Simulation summary

At the PET-OMAD-S (machine-learned potential) level, B₄TaV (#71) shows a conventional cell volume of 101.0 Å³ and a number of formula units Z of 2.
At the r2SCAN+rVV10 level, GaLaTe₃ (#62) shows a conventional cell volume of 574.4 Å³, a number of atoms in the cell of 20 and a volume per atom of 28.72 Å³.
According to SCAN+rVV10, AlAsP₄Sb₄ (#119) has a conventional cell volume (Z = 2) of 529.6 Å³ and a volume per atom of 26.48 Å³.
At the DFT-r2SCAN level, CuHf₄Zr (#123) shows a conventional cell volume of 123.3 Å³ and a number of atoms in the cell of 6.